We ran DFT (r2SCAN) on EuTi₂Ir₂ (I4/mmm) and found that its B0 is 136 GPa.
We ran the study of a defect (r²SCAN+rVV10, against HSE06's band edges) on a Cl-for-S substitution (Cl_S) in tetragonal AgInS₂ and found that its defect formation energy for a midgap Fermi level, minimized over the allowed atomic chemical potentials is 0.71 eV.
We ran hybrid DFT (HSE06) on TaCo₂ (Fd3̄m) ((001) biaxial strain, ε = +0.75%) and found that its magnetic moment is 0.83 μB per atom.
We ran DFT (r2SCAN) on CoRhSb2 (P-3m1) and found that its 3d-projected electron count per Co site in the occupied bands is 8.1, its mean energy of the filled cobalt 3d states measured from the Fermi level is -1.69 eV, its 4d-projected electron count per Rh site in the occupied bands is 8.5, its mean energy of the filled rhodium 4d states measured from the Fermi level is -2.87 eV, its 5s-projected electron count per Sb site in the occupied bands is 1.6 and its mean energy of the filled antimony 5s states measured from the Fermi level is -10.07 eV.
We ran DFT (r2SCAN) on Ti₄Co₅Ni (P4/mmm) (remark: metallic, and in good metals electrons carry most of the heat) and found that its K/μ is 1.77, its longitudinal speed of sound is 6.41 km/s, its shear sound velocity is 3.64 km/s, its mean sound velocity vm is 4.04 km/s, its Debye temperature θD is 514 K and its glass limit of κ_lat is 1.4 W/(m K).
We ran r²SCAN+rVV10 on amorphous Si-N-O (40 at.% N and 20 at.% O, balance Si) (remark: a learned potential made the glass; this method failed its lab check; its conductivities tend to be low) and found that its Allen-Feldman thermal conductivity at 600 K is 1.60 W/(m K).
We ran HLE17 on the neutral Si self-interstitial (Siᵢ) in Na₄BeAlSi₄O₁₂Cl (I4̄) (46-site supercell) (remark: doubtful) and found that its theoretical largest Eg near the Fermi energy is 2.998 eV.
When FrHg₃F₉ (P6/mmm) is calculated with DFT (r2SCAN), the average partial charge on francium by Bader partitioning is 0.96 e, the average partial charge on mercury by Bader partitioning is 1.56 e and the average partial charge on fluorine by Bader partitioning is -0.63 e.
When Ni₁₂PtGe₃ (P4/mmm) is calculated with DFT (r2SCAN), the theoretical band gap including spin-orbit coupling is 0.00 eV.
When the P vacancy (V_P) in skutterudite IrP₃ (at the defect's most favorable μ limit) is calculated with r²SCAN with HSE06 band edges, the defect formation energy E^f for a mid-gap Fermi level is 3.10 eV.
We ran rMGGAC on B4P3As (P3m1) and found that its theoretical VBM–CBM gap is 1.33 eV.
We ran r²SCAN+rVV10 with HSE06 band edges on the cubic ZnS(110)/perovskite YScO₃(100) interface and found that its valence band discontinuity ΔEv (positive if higher in ZnS) is 1.69 eV and its conduction band discontinuity ΔEc (positive if higher in ZnS) is -1.21 eV.
When Ca4Ti3O10 (Pbca) is calculated with DFT (r2SCAN), the average partial charge on calcium by Bader partitioning is 1.59 e, the average partial charge on titanium by Bader partitioning is 2.33 e and the average partial charge on oxygen by Bader partitioning is -1.34 e.
When CaScS₂F (P4/nmm) (temperature: 600 K) is calculated with DFT (r2SCAN), the a-axis κph within one 100 nm crystallite is 3.5 W/(m K), the intragrain lattice thermal conductivity along b for a grain size of 100 nm is 3.5 W/(m K) and the lattice thermal conductivity along the c axis within a single 100 nm grain is 1.5 W/(m K).
When CuBiSe2 (Pnma) is calculated with HISS+SOC, the theoretical largest Eg near the Fermi energy is 0.916 eV and the theoretical energy of the lowest unoccupied state relative to the highest occupied state is 0.916 eV.
When PrRu₂Ge₂ (I4/mmm) is calculated with r²SCAN+rVV10, the largest principal plasma frequency is 5.86 eV and the range of the plasma energy ħω_p over all directions (highest minus lowest) is 2.19 eV.